{"compound": "Al4SnO7", "space_group": "Pmn21, no. 31", "system": "interstitial Al", "method": "r2SCAN with HSE06 band edges", "remark": "further charges may be stable", "spectral width of the emission at T = 300 K (h⁺ capture, initial q = +1) [eV]": 0.64}
{"compound": "Hf3ZrO8", "space_group": "P1, no. 1", "system": "Cl on the O site, site 1a at 0.34 0.64 0.6", "method": "r2SCAN with HSE06 band edges", "spectral width of the emission at T = 300 K (h⁺ capture, initial q = 0) [eV]": 0.58}
{"compound": "half-Heusler TaPtGa", "system": "H interstitial", "method": "r2SCAN with HSE06 band edges", "spectral width of the emission at T = 300 K (h⁺ capture, initial q = -1) [eV]": 0.19}
{"compound": "Sc2TeSe2", "space_group": "Immm, no. 71", "system": "Zr on the Sc site", "method": "r2SCAN+rVV10 with HSE06 band edges", "spectral width of the emission at T = 300 K (h⁺ capture, initial q = 0) [eV]": 0.24}